Q: What does PBEsol on HSE06 bands give for electrons in alpha-B (space group R-3m) (remark: The power factor isn't converged with the carriers' mesh of wavevectors)?
A: The density of states mass of all valleys at 300 K is 2.0 m_e, the effective density of states at 300 K is 6.9 ×10¹⁹ per cm³, the modelled Seebeck coefficient at 1e18 per cm3 at 300 K is -560 μV/K, the modelled highest power factor at 300 K is 120 μW/(cm K²), the electronic permittivity is 8.60 and the static permittivity is 8.7.